[r²SCAN with HSE06 band edges] BaPr2Sc2O7 [P42/mnm], Pr vacancy (remark: further charges may be stable; 4f levels left out): (+/0) charge transition level above the VBM = 0.90 eV, (+/0) charge transition level below the CBM = 4.27 eV, (0/2-) charge transition level above the VBM = 1.24 eV, (0/2-) charge transition level below the CBM = 3.94 eV, (2-/3-) charge transition level above the VBM = 1.53 eV, (2-/3-) charge transition level below the CBM = 3.65 eV
[PBE0] HfSiO4 [I41/amd], N on O's site: (2+/+) charge transition level above the VBM = 1.51 eV, (+/0) charge transition level above the VBM = 1.77 eV, (0/-) charge transition level above the VBM = 3.00 eV
[r²SCAN with HSE06 band edges] barium titanium oxide Ba2TiO4 [P21/c], N at the O position, at (0.28, 0.01, 0.57) on a 4e lattice site (remark: further charges may be stable): (3+/2+) charge transition level above the VBM = 1.26 eV, (3+/2+) charge transition level below the CBM = 4.48 eV, (2+/+) charge transition level above the VBM = 1.64 eV, (2+/+) charge transition level below the CBM = 4.10 eV, (+/0) charge transition level above the VBM = 2.21 eV, (+/0) charge transition level below the CBM = 3.53 eV
[HSE06] diamond-cubic Ge, S substitutional next to interstitial O: (2+/+) charge transition level above the VBM = 0.27 eV, (2+/+) charge transition level below the CBM = 0.47 eV, (+/0) charge transition level above the VBM = 0.43 eV, (+/0) charge transition level below the CBM = 0.32 eV
[r²SCAN with HSE06 band edges] Ag4SiO4 [P42/n], Sr at the Ag position (remark: further charges may be stable): (+/-) charge transition level above the VBM = 1.68 eV, (+/-) charge transition level below the CBM = 0.17 eV
[r²SCAN+rVV10 with HSE06 band edges] Sr5P8 [C2/m], C on P's site, site 4i at 0.29 0 0.74: (2+/+) charge transition level above the VBM = 0.06 eV, (2+/+) charge transition level below the CBM = 1.80 eV, (+/0) charge transition level above the VBM = 0.48 eV, (+/0) charge transition level below the CBM = 1.39 eV, (0/-) charge transition level above the VBM = 0.61 eV, (0/-) charge transition level below the CBM = 1.26 eV
[HSE06] Cu3PSe2S2 [Pmn21], vacant Cu site, 2a site at (0, 0.17, 0): (0/-) charge transition level above the VBM = 0.06 eV, (0/-) charge transition level below the CBM = 1.51 eV
[HSE06] ordered Mg0.5Zn0.5O [P3m1], interstitial H: (+/0) charge transition level above the VBM = 3.46 eV, (+/0) charge transition level below the CBM = 0.08 eV
[HSE06] barium niobium oxide BaNb2O4 [Pbcm], interstitial H: (0/-) charge transition level above the VBM = 0.04 eV, (0/-) charge transition level below the CBM = 1.42 eV
[HSE06] rock-salt MgO, Al at the Mg position next to Al at the Mg position (remark: at or just beyond a band edge in HSE06): (2+/0) charge transition level above the VBM = 6.79 eV, (2+/0) charge transition level below the CBM = -0.25 eV
[HSE06] amorphous Si2N2O, Se on N's site, mean over sites (remark: this method failed its lab check in oxides; a learned potential made the glass): (+/0) charge transition level above the VBM = 3.04 eV, (+/0) charge transition level below the CBM = 1.64 eV, (0/-) charge transition level above the VBM = 2.39 eV, (0/-) charge transition level below the CBM = 2.30 eV, (+/-) charge transition level above the VBM = 2.71 eV, (+/-) charge transition level below the CBM = 1.97 eV
[HSE06] bismuth indium sulfide Bi3In4S10 [P-1], N at the S position, 2i Wyckoff site with reduced coordinates (0.37, 0.52, 0.9) (remark: further charges may be stable): (3+/-) charge transition level above the VBM = 0.55 eV, (3+/-) charge transition level below the CBM = 1.03 eV
[HSE06] WMoSe4 [P-6m2], interstitial H: (+/0) charge transition level above the VBM = 1.25 eV, (+/0) charge transition level below the CBM = 0.17 eV
[DD-RSH-CAM] BaAg2SnSe4 [I222], Ag on Ba's site: (0/-) charge transition level above the VBM = 0.03 eV, (0/-) charge transition level below the CBM = 1.26 eV
[HSE06] magnesium zirconium oxide Mg6ZrO8 [Fm-3m], N at the O position, Wyckoff 8c, x = 0.25, y = 0.25, z = 0.25 (remark: The perfect crystal gains by a distortion that a defect or a carrier set off in another calculation, so it is probably unstable at 0 K, and these numbers are for the undistorted form): (+/0) charge transition level above the VBM = 0.88 eV, (+/0) charge transition level below the CBM = 5.33 eV, (0/-) charge transition level above the VBM = 2.06 eV, (0/-) charge transition level below the CBM = 4.15 eV
[DD-RSH-CAM] chalcopyrite MgSiAs2 [I-42d], interstitial H: (+/-) charge transition level above the VBM = 1.28 eV, (+/-) charge transition level below the CBM = 0.65 eV
[r²SCAN+rVV10 with HSE06 band edges] Ag2CdSiSe3S [Cm], vacant Si site: (2+/+) charge transition level above the VBM = 0.46 eV, (2+/+) charge transition level below the CBM = 1.06 eV, (-/2-) charge transition level above the VBM = 1.08 eV, (-/2-) charge transition level below the CBM = 0.44 eV
[HSE06] o-MgB12C2, vacant C site: (2+/+) charge transition level above the VBM = 0.25 eV, (2+/+) charge transition level below the CBM = 2.69 eV, (+/0) charge transition level above the VBM = 0.71 eV, (+/0) charge transition level below the CBM = 2.23 eV, (0/-) charge transition level above the VBM = 1.59 eV, (0/-) charge transition level below the CBM = 1.35 eV
[DD-RSH-CAM] indium bromide InBr3 [R-3], Zn at the In position (remark: further charges may be stable): (+/-) charge transition level above the VBM = 1.65 eV, (+/-) charge transition level below the CBM = 3.43 eV
[r²SCAN with HSE06 band edges] CsK2Ho(PO4)2 [P-3m1], N on O's site, site 6i at 0.18 0.82 0.66 (remark: 4f levels left out): (+/0) charge transition level above the VBM = 1.18 eV, (+/0) charge transition level below the CBM = 5.62 eV, (0/-) charge transition level above the VBM = 2.72 eV, (0/-) charge transition level below the CBM = 4.08 eV
[r²SCAN with HSE06 band edges] BaGe2P2 [P42mc], S at the P position: (+/0) charge transition level above the VBM = 1.24 eV, (+/0) charge transition level below the CBM = 0.01 eV
[r²SCAN with HSE06 band edges] wurtzite AlN [P63mc], interstitial Mo (remark: further charges may be stable): (4+/3+) charge transition level above the VBM = 0.74 eV, (4+/3+) charge transition level below the CBM = 4.85 eV, (3+/2+) charge transition level above the VBM = 2.24 eV, (3+/2+) charge transition level below the CBM = 3.36 eV, (2+/+) charge transition level above the VBM = 2.48 eV, (2+/+) charge transition level below the CBM = 3.11 eV
[DD-RSH-CAM] B [Pnnm], B vacancy, site 4g at 0.33 0.98 0: (+/0) charge transition level above the VBM = 1.01 eV, (+/0) charge transition level below the CBM = 1.11 eV, (0/-) charge transition level above the VBM = 1.73 eV, (0/-) charge transition level below the CBM = 0.39 eV
[r²SCAN with HSE06 band edges] chalcopyrite AgGaS2 [I-42d], S on Ga's site: (+/0) charge transition level above the VBM = 0.38 eV, (+/0) charge transition level below the CBM = 1.87 eV, (0/-) charge transition level above the VBM = 1.11 eV, (0/-) charge transition level below the CBM = 1.14 eV